1. trigonal K₃NaPu₂O₉ in P3̄m1: r2SCAN+U field gradient Vzz (Na) -0.173 ×10²¹ V/m², field gradient's asymmetry (Na) 0.00, quadrupole coupling size (Na) 0.436 MHz, highest NQR line (Na) 0.218 MHz
2. monoclinic GdY₃O₆ in C2: DFT-r2SCAN energy above hull 1 meV/atom, cohesive energy 7.18 eV/atom, density 5.71 g/cm³
3. trigonal TaTi₅C₃ in P31m: DFT-PBEsol volume 13 Å³ per atom
4. Cu2SiS3 in Cmc21, +2% uniaxial strain along [100], other dimensions held: DFT-r2SCAN lowest optical phonon at the zone centre (negative if imaginary) 66.91 cm⁻¹, mean electronic relative permittivity 7.762, long-wavelength refractive index (mean over directions) 2.786